Compound & Space group & Theory & Highest zone-centre vibrational wavenumber excluding the longitudinal-optical (LO) shift [cm-1] \\
\hline
Ru7B3 & P63mc & DFT (r2SCAN) & 650 \\
Ruddlesden–Popper Li$_{2}$SrNb$_{2}$O$_{7}$ & Cmcm & DFT (r2SCAN) & 886 \\